Calculated properties

r2SCAN meta-GGA run on orthorhombic NaCdPO4 (Pnma, No. 62), at 600 kelvin finished: 50% thermal conductivity accumulation frequency at 100 nm grain size = 60 cm-1, 90% thermal conductivity accumulation frequency at 100 nm grain size = 223 cm-1
r2SCAN meta-GGA run on orthorhombic InNb2S4 (Imm2, No. 44) finished: shear modulus G = 28.0 GPa, modulus of elasticity in tension = 70.6 GPa, Poisson's ratio ν = 0.26, mass per unit volume = 4.58 g/cm^3, K = 43.9 GPa, universal elastic anisotropy index = 4.1
ωB97X run on rhombohedral GeBi2SeTe3 (R3m, No. 160) (remark: doubtful) finished: computed band gap Eg = 4.16 eV
r2SCAN meta-GGA run on alpha-MnAs (P63/mmc) finished: energy cost of the most favourable interchange of two atoms of different species = 4.16 eV
r2SCAN meta-GGA run on VW2Si6 (I4/mmm), (001) surface finished: surface energy = 2.48 J m⁻²
r2SCAN meta-GGA run on hexagonal Sc3Ru3GaGe2 (P-62m, No. 189) finished: electron occupation of the 3d subshell per scandium atom = 1.9, band center ε_3d − EF of occupied Sc states = -1.97 eV, electron occupation of the 4d subshell per ruthenium atom = 7.4, band center ε_4d − EF of occupied Ru states = -1.98 eV, electron occupation of the 4s subshell per gallium atom = 1.1, band center ε_4s − EF of occupied Ga states = -7.16 eV
optPBE-vdW run on trigonal Ta2WV2C5 (P3m1, No. 156) finished: density of electronic states g(E) within roughly 0.2 eV on either side of the Fermi level = 0.829 states/eV per atom
r2SCAN meta-GGA run on monoclinic Ru2Si (C2/m, No. 12), (001) facet, 5.4 Å thick film finished: average nearest-neighbour interatomic distance = 2.368 angstrom, slab thickness between the outermost nuclei = 3.603 angstrom, minimum atomic pair distance r_min = 2.327 angstrom
r2SCAN+rVV10 run on monoclinic Sr4Te3S (P2/c, No. 13) finished: B/G = 1.56, longitudinal speed of sound = 4.01 km s⁻¹, shear sound velocity = 2.36 km s⁻¹, average acoustic velocity = 2.61 km s⁻¹, Debye temperature θD = 239 K, theoretical minimum κL = 0.46 W/(m K)
HSE06 hybrid DFT run on orthorhombic IrPdGeSi (Pmn21, No. 31) finished: density of electronic states g(E) within roughly 0.2 eV on either side of the Fermi level = 0.119 states/eV per atom
r2SCAN meta-GGA run on rhombohedral NbMo6 (R-3, No. 148), (10-10) facet, 10.2 Å thick film finished: work function φ = 4.27 eV
DFT (PBEsol) run on tetragonal Ta2In (I4/mmm, No. 139), keeping the V2In lattice finished: lowest zone-center optical phonon frequency (negative if imaginary) = 184.8 cm-1